Calculated properties

[PET-MAD-S 1.6 (machine-learned potential)] CaRh3InGe in P-6m2: formation energy = -0.6 eV/atom
[r2SCAN+U] K₂NiCl₂F₂ in C2/m: formation energy = -2.2 eV/atom
[r²SCAN] Ca2Pd4As3 in I-4m2: formation energy = -0.9 eV/atom
[HSE06] TaCr₂InB₄ in Pmmm: formation energy = -0.1 eV/atom
[r²SCAN] Ba3In(BO3)3 in R-3: formation energy = -2.8 eV/atom
[r2SCAN+U] NaMn₃O₈ in C2/m: formation energy = -1.4 eV/atom
[r²SCAN] CaTa₂SbO₃N₃ in R3: formation energy = -1.8 eV/atom
[r²SCAN] Cs₄BaP₆O₁₈ in P31c: formation energy = -2.5 eV/atom
[r²SCAN] Ba₄Mg₃Ag₂ in C2/m: formation energy = -0.1 eV/atom
[HSEsol] Tl₂₃Mg₄AuCl₃₂ in Cmmm: formation energy = -1.2 eV/atom
[optB88-vdW] TiRh₂Al in P4/mmm (remark: doubtful: it includes the strain energy of another functional's geometry): formation energy = -0.9 eV/atom
[r²SCAN] BaYCo₄P₄ in P4/mmm: formation energy = -0.9 eV/atom
[PET-OMAD-S (machine-learned potential)] CaAlAs in I4/mmm: formation energy = -0.7 eV/atom
[r2SCAN+D3(BJ)] Zr₃TiP₂S₄ in Pm: formation energy = -1.7 eV/atom
[r²SCAN] Ca₂MgNi₄Ge₃ in P4̄m2: formation energy = -0.5 eV/atom
[TPSS] Hf₄GaO₈ in F4̄3m (remark: doubtful: it includes the strain energy of another functional's geometry): formation energy = -2.9 eV/atom
[r2SCAN+U] columbite-type NiNb₂O₆: formation energy = -2.6 eV/atom
[r²SCAN] Cr₂N in P3̄1m: formation energy = -0.4 eV/atom [measured: formation enthalpy -125.5 kJ/mol, or -0.4336 eV/atom (hexagonal, 298 K)]
[r²SCAN] Hf₃CuSi₃ in C2/m: formation energy = -0.8 eV/atom
[r²SCAN] SrTiO3 in P21/m: formation energy = -3.4 eV/atom [measured: SrTiO3 (cubic, Pm-3m): formation enthalpy -1670.7 kJ/mol (298 K)]
[optB88-vdW] CoNb₂Si₂ in C2/m (remark: doubtful: it includes the strain energy of another functional's geometry): formation energy = -0.6 eV/atom
[r²SCAN] Ba₃YN₃ in Cm: formation energy = -0.9 eV/atom
[r2SCAN+rVV10] C₁₀H₄N₂S₆ in P1̄: formation energy = 0.3 eV/atom
[r2SCAN+rVV10] Y₅Zn₂Te₂ in Cmcm: formation energy = -0.9 eV/atom